Simulation summary

[LMBJ] CsKAuSb (P21/m), at 2 GPa: calculated minimum direct band gap = 1.382 eV
[DFT (r2SCAN)] monoclinic BaAt₂·2H₂O (C2/c): energy separation between the two highest valence bands = 0.24 eV
[r2SCAN+U] clinopyroxene CaFeGe₂O₆: elastic shear modulus = 41.9 GPa, E = 111 GPa, Poisson's ratio (μ) = 0.33, density = 4.60 g/cm^3, bulk modulus = 106 GPa, universal anisotropy factor A_U = 0.81
[TM] tetragonal TaGe (I4₁md): formation enthalpy = -0.11 eV/atom
[hybrid DFT (HSE06)] BaW2O6 (C2/m): largest sphere-integrated W moment magnitude = 0.44 Bohr magnetons
[r2SCAN+rVV10] a-Ge₂₈As₂₆Sb₁₅Se₃₁ (at.%) (remark: a learned potential made the glass; its conductivities tend to be high): Cahill-Pohl minimum thermal conductivity at 300 K = 0.36 W m⁻¹ K⁻¹, Cahill minimum lattice thermal conductivity κ_min at high temperature = 0.36 W m⁻¹ K⁻¹, longitudinal acoustic velocity = 2.81 km/s, transverse sound velocity v_t = 1.56 km/s
[r2SCAN with HSE06's shift] a-P₁₂Te₈₈ (at.%) (remark: a learned potential made the glass): index of refraction at 1550 nm = 4.906
[DFT (r2SCAN)] rhombohedral Ba₂SrPd₉ (R3̄m): magnetization = 0.033 T, degree of spin polarisation at the Fermi energy = -18 %
[DFT (r2SCAN)] monoclinic FrHg₃F₇ (C2/m): n-type DOS effective mass = 0.42 m₀, effective density of states for electrons at T = 300 K = 6.9e+18 cm⁻³, energy distance from the lowest conduction band to the next = 3.31 eV, m_h* = 3.0 m₀, density of states effective mass of holes = 7.4 m₀, valence-band effective DOS at 300 K = 5e+20 cm⁻³
[DFT (r2SCAN)] tetragonal WGe₂ (I4/mmm), neutral W vacancy (V_W), W-rich: formation energy E_f = 1.25 eV
[DFT (r2SCAN)] Ca4SnS5 (I4): average second-order on-site IFC of Ca atoms = 83 N/m, average second-order on-site IFC of Sn atoms = 67 N/m, average second-order on-site IFC of S atoms = 81 N/m
[r2SCAN+rVV10] monoclinic PtAsS₄ (C2/m), temp. 300 K: phonon frequency below which 50% of the heat is carried = 58 1/cm, phonon frequency below which 90% of the heat is carried = 139 1/cm
[DFT (r2SCAN)] orthorhombic Cu₂SnS₃ (Imm2), +1% equibiaxial strain in (001): minimum optical phonon frequency ω_min at the Γ point (imaginary modes negative) = 64.95 1/cm
[r2SCAN+rVV10] C3H9Cl2CuNO2 (P21/c): electron effective mass along a direction 11° from [001] = 34 m₀, electron effective mass along b = 36 m₀
[DFT (PBEsol)] monoclinic Li₃TaO₄ (P2/c), Mg atom occupying a Li lattice site (Mg_Li) (site 3 of 3), 1/12 substitution: energy of substitution = 1.15 eV
[DFT (r2SCAN)] rhombohedral KAg₂Be₂F₇ (R32): calculated E_g (direct) = 2.95 eV
[r2SCAN + spin-orbit coupling] orthorhombic ZnBeS₂ (Pmc2₁), p-type transport: peak thermoelectric power factor per relaxation time at 300 K = 6.2 ×10¹⁰ W/(m K² s), peak thermoelectric power factor per relaxation time at 600 K = 23 ×10¹⁰ W/(m K² s), peak thermoelectric power factor per relaxation time at 900 K = 46 ×10¹⁰ W/(m K² s)
[r2SCAN+rVV10] monoclinic C₂SO₄F₄(001) surface (P2₁/c): surface energy γ = 0.11 J m⁻²
[r2SCAN with HSE06 band edges] quartz-type GaAsO₄, O self-interstitial (Oᵢ), in the growth regime where the defect forms most readily: defect formation energy of the +3 charge state for E_F at the valence band edge = -0.76 eV, defect formation energy of the +1 charge state for E_F at the valence band edge = 1.41 eV, defect formation energy of the 0 charge state for E_F at the valence band edge = 3.18 eV, defect formation energy of the -1 charge state for E_F at the valence band edge = 6.60 eV, defect formation energy of the -2 charge state for E_F at the valence band edge = 10.34 eV
[DFT (r2SCAN)] hexagonal FrCr₃Se₃ (P6₃/m): total magnetic moment per atom = 0.00 Bohr magnetons per atom
[r2SCAN+rVV10] rhombohedral Ba₂CoGa (R3m), uniaxial ε_[112̄0] = +1%, ε_⊥ = 0 (remark: doubtful): ⟨v_F⟩ = 1.936 10⁵ m/s
[hybrid DFT (HSE06)] cubic HfPd₃ (Pm3̄m): mean density of states in a window of roughly ±0.2 eV centred on E_F = 0.129 states/eV per atom
[N12-SX] orthorhombic InPbClI₂ (Cmcm), atomically thin sheet, 1 monolayer: surface electron affinity χ = 2.84 eV
[DFT (r2SCAN)] orthorhombic LaCu₃Al₅ (Cmcm): mean atoms-in-molecules (AIM) charge on La = 1.53 e, mean atoms-in-molecules (AIM) charge on Cu = -2.35 e, mean atoms-in-molecules (AIM) charge on Al = 1.10 e
[r2SCAN+U] RbCr3F9 (P6/mmm): spectral width of the hyperbolic regime = 1.91 eV, average interband ε₂ between 800 and 2500 nm = 1.1
[DFT (r2SCAN)] monoclinic Hf₂PtGe₂ (C2/m): volume-normalised absorption cross-section of a small spherical particle in water over 400–700 nm = 11 μm²/μm³, volume-normalised absorption cross-section of a small spherical particle in water over 700–1350 nm = 4.5 μm²/μm³
[DFT (r2SCAN)] tetragonal Cu₂InGaTe₄ (I4̄): κ_L along a at 300 K (BTE, r2SCAN) = 7.91 W m⁻¹ K⁻¹, κ_lat,b (300 K, BTE, r2SCAN) = 7.91 W m⁻¹ K⁻¹, κ_L along c at 300 K (r2SCAN-BTE) = 7.64 W m⁻¹ K⁻¹, mean free path above which phonons carry half of the heat at 300 K (Boltzmann transport, r²SCAN) = 146.0 nm, direction-averaged phonon thermal conductivity of the isotopically pure crystal at 300 K from the Boltzmann transport equation with r2SCAN = 7.93 W m⁻¹ K⁻¹, proportion of heat-carrying phonon scattering due to four-phonon interactions in an r2SCAN BTE calculation at 300 K = 15.0 %
[DFT (r2SCAN)] hexagonal La₂AgAuGe₂ (P6̄m2): Fermi-level density of states = 0.16 per eV per atom
[DFT (r2SCAN)] tetragonal YZrRu₂ (P4/mmm): imaginary part of the dielectric constant due to interband transitions at 3 eV = 16, imaginary part of the dielectric constant due to interband transitions at 5 eV = 11
[DFT (r2SCAN)] orthorhombic BaMgAuAl₂ (Imm2): CIE L* = 82, a* value = -2, CIE b* = 3, C*_ab = 4
[DFT (r2SCAN)] Ba2CaPdO6 (Fm-3m): highest O NQR frequency = 1.63 MHz
[DFT (r2SCAN)] hexagonal Nb₂CP (P6₃/mmc), partner: Cu(111), face: (0 0 1): r2SCAN work of adhesion to Cu(111) = 2.08 J m⁻², wetting ratio W_ad/2γ with Cu(111) (r²SCAN) = 0.66, specific interfacial energy in contact with copper (111) using the r2SCAN functional = 1.67 J m⁻²